First-principles data

| compound | symmetry | system | method | remark | result |
|---|---|---|---|---|---|
| Rh2Rb3H9 | P63/mmc | - | r²SCAN | - | conduction-band effective mass parallel to the ab plane 1.6 m_0; electron effective mass m_e* along the c direction 0.76 m_0 |
| Mg2SrNa2Ge2 | R-3m | - | r²SCAN | - | calculated Kane parameter E_p for the transition across the lowest direct bandgap 4.44 eV |
| GaIn3PAs3 | Cm | biaxial ε_∥ = -1%, (001) plane | r²SCAN | - | cell volume per atom 26.0 Å^3/atom |
| Rh2CoGa | P4/mmm | - | r²SCAN | - | K_0 216 GPa |
| LiSrZnF6 | P312 | +1.5% biaxial strain in the (0001) plane, other dimensions held | MACE-MPA-0 (machine-learned potential) | - | ΔE vs. the undeformed cell 1.922 meV atom⁻¹; average in-plane stress (tensile positive) 1.408 GPa |
| Ti3SnC | Cmcm | - | r²SCAN | - | Fermi-level DOS including spin-orbit effects 0.54 per eV per atom |
| ZrLa2BaO6 | R3 | - | SevenNet-l3i5 (machine-learned potential) | - | softest optical mode frequency at q = 0 (negative if unstable) 79.79 cm⁻¹ |
| RaAs2O6 | P-31m | under uniaxial strain of +1.6% in the [1-100] direction | GGA-PBEsol | - | electron band mass 0.40 m_0 |
| BaZnF4 | Cmc21 | - | HSE | - | calculated minimum direct band gap 7.15 eV |
| Pt2Te3 | R-3m | at 600 K | r2SCAN+rVV10 | - | phonon frequency below which 50% of the heat is carried 55 cm⁻¹; phonon frequency below which 90% of the heat is carried 91 cm⁻¹ |
| HfAg4Te4 | I-42m | - | r2SCAN+rVV10 | - | calculated dE_g^dir/d ln V -0.79 eV; bulk modulus B 43.2 GPa |
| InCuSiS4 | I-4 | - | r2SCAN+rVV10 | - | G 24 GPa; Young modulus 61 GPa |
| BiAcLiH | P3m1 | - | r²SCAN | - | H quadrupolar coupling magnitude 0.0031 MHz; highest H NQR frequency 0.0023 MHz |
| melt-quenched amorphous S-Ge-As (21 at.% Ge and 20 at.% As, balance S) | - | - | r2SCAN+rVV10 | a learned potential made the glass; this method failed its lab check; its conductivities tend to be low | thermal conductivity at room temperature from Allen-Feldman theory 0.200 W/mK; 300 K thermal diffusivity 0.147 mm²/s |
| IrRh2S4 | C2/m | (201)-oriented surface | r2SCAN+rVV10 | - | E_vac − E_F 5.30 eV |
| monoclinic yttrium(III) oxide | C2/m | Hf_Y, Wyckoff 4i, x = 0.47, y = 0, z = 0.19, growth conditions giving the defect its lowest formation energy | r2SCAN with HSE06 band edges | - | formation energy in the +1 charge state with the Fermi level at the valence band maximum -4.28 eV |
| o-zirconium(IV) nitride | - | Sc_Zr, Wyckoff position 4c at (0.23, 0.25, 0.85), chemical potentials set by the host's decomposition phases | r2SCAN with HSE06 band edges | - | formation energy in the 0 charge state with the Fermi level at the valence band maximum 2.05 eV; formation energy in the -1 charge state with the Fermi level at the valence band maximum 2.05 eV |
| In3PtRh2Mg3 | P-62m | - | r²SCAN | - | wavelength at the reflectance minimum 480 nm; R at the reflectance dip 42 % |
| SnMnLi2Cl8 | P2/m | - | r2SCAN+U+rVV10 | - | energy separation to the next valence band of the same spin 0.62 eV |
| Au4Mn | I4/m | (121)-oriented surface, terminated by Au4Mn over Au4Mn | r²SCAN | - | γ_surf 1.02 J m-2 |
| Sn4CuNi | P4/mmm | - | HISS | - | calculated bandgap energy 0.00 eV |
| PtCuCaSi2 | I-4m2 | biaxial ε_∥ = -1.2%, (001) plane | GGA-PBEsol | - | calculated bandgap energy 0.00 eV |
| PtTaS2Se2 | Cm | two-dimensional structure, 1-layer | PET-OMat-S (machine-learned potential) | doubtful: it includes the strain energy of another functional's geometry | enthalpy of formation -0.60 eV per atom |
| In4PtRhY2 | Amm2 | - | r²SCAN | - | Rh-site V_zz -3.02 ×10²¹ V/m² |
| Al2AuNiLa | P4/nmm | - | r²SCAN | - | ε_2^inter(3 eV) 9.0; ε_2^inter(5 eV) 6.3 |
| MgCoO2 | P21/m | - | r2SCAN+U | - | rms atomic displacement of magnesium per Cartesian direction at 298 K 0.066 angstrom; rms atomic displacement of cobalt per Cartesian direction at 298 K 0.063 angstrom; rms atomic displacement of oxygen per Cartesian direction at 298 K 0.068 angstrom |
| Y6In2O | Fm-3m | - | r²SCAN | - | magnetization M 0.39 Bohr magnetons per atom |
| Sr3Te2S | P-3m1 | - | r2SCAN+rVV10 | - | average phonon frequency of the Sr atoms 111 cm⁻¹; average phonon frequency of the Te atoms 94 cm⁻¹; average phonon frequency of the S atoms 176 cm⁻¹ |
| Co2Ni3 | C2/c | - | LDA | - | magnetization M 1.10 Bohr magnetons per atom |
| L12 titanium trialuminide | Pm-3m | (110)-oriented surface, terminated by half a plane of Al over TiAl | r²SCAN | - | isotropic part of the surface stress tensor (positive for tension) 1.7 N/m |
| Cu2CdGeTe2S2 | C2 | - | r²SCAN | - | hole effective mass at 21° from the c* axis 0.30 m_0; effective hole mass parallel to b 0.58 m_0; hole eff. mass (21° from a) 1.9 m_0 |
| NbLaCa2O6 | R3 | for T = 600 K | r²SCAN | - | median free path ℓ of the phonons that carry heat 22 nm; median group velocity v_g of the heat carriers 3.1 km/s; median relaxation time τ of the heat carriers 4.6 ps |